Simulation summary

- monoclinic Sr2SnTcO6 (P2_1/c, #14): HSE06 net moment 0.0 μB/atom
- quadruple perovskite YCu3Mn4O12: r2SCAN+U electrons per atom (filled shells, Y 4d) 1.1, band centre from the Fermi level (filled shells, Y 4d) -4.35 eV, electrons per atom (filled shells, Cu 3d) 9.2, band centre from the Fermi level (filled shells, Cu 3d) -2.70 eV, electrons per atom (filled shells, Mn 3d) 4.8, band centre from the Fermi level (filled shells, Mn 3d) -4.99 eV
- tetragonal Mg2RhAu (P4/mmm, #123): PBEsol with spin–orbit coupling plasma energy (a) 5.1 eV, plasma energy (c) 4.7 eV
- monoclinic ordered AgAlTe0.5S1.5 (C2, #5), nitrogen on the sulfur site, site 2b at 0 0.74 0.5, in the growth that favours it most: r2SCAN with HSE06 band edges formation energy with Fermi level in mid gap 2.14 eV
- ZrCuSiAs-type LaMnAsO (P4/nmm), at 300 K: r2SCAN lattice thermal conductivity (a) 13 W/(m K), lattice thermal conductivity (b) 13 W/(m K), lattice thermal conductivity (c) 5.3 W/(m K)
- cubic Er3Al5O12 (Ia-3d, #230): r2SCAN mean phonon frequency (Er) 141 cm-1, mean phonon frequency (Al) 460 cm-1, mean phonon frequency (O) 492 cm-1
- γ-TiCu, +3% biaxial strain in the (110) plane, other dimensions held: EAM (force field) lowest optical phonon at the zone centre (negative if imaginary) 142.2 cm⁻¹
- orthorhombic Ba3Y (Cmmm, #65): r2SCAN lowest optical phonon at the zone centre (negative if imaginary) 23.66 cm⁻¹
- GaN, pair made of oxygen on the nitrogen site and carbon on the nitrogen site: HSE06 (remark: shallow levels aren't counted) highest stable charge 1 e, lowest stable charge 0 e
- AlInAs2(100) [zincblende (110)] with a Sm2O2Te(103) overlayer: r2SCAN+rVV10 work of separation 0.95 J/m², shortest distance across 1.82 Å, interface dipole -1.62 eV
- triclinic AlPSe2S2 (P1, #1): r2SCAN+rVV10 mean Bader charge (Al) 2.26 e, mean Bader charge (P) 1.01 e, mean Bader charge (Se) -0.67 e, mean Bader charge (S) -0.96 e
- orthorhombic Ag3Sn, interstitial oxygen atom: r2SCAN binding energy of one added O atom 0.65 eV, volume that one added O atom takes up 13.5 Å³, change of the cell's net moment with one O atom added 0.00 μB
- tetragonal MgBeSe2 (I-42d, #122), arsenic on the selenium site: the study of a defect (r2SCAN, along one configuration coordinate) room-temperature width of the acceptor's emission band 0.39 eV, defect's Huang-Rhys factor 10.1
- monoclinic ordered MgHfAs0.5P1.5 (Pm, #6), at 1.5 GPa: r2SCAN lowest optical phonon at the zone centre (negative if imaginary) 65.61 cm⁻¹
- triclinic MnAu2F8 (P-1, #2): r2SCAN+U+rVV10 mean Bader charge (Mn) 2.06 e, mean Bader charge (Au) 1.39 e, mean Bader charge (F) -0.61 e
- monoclinic ScAg3Hg2 (C2/m, #12), (101) surface: r2SCAN surface energy 0.9 J/m2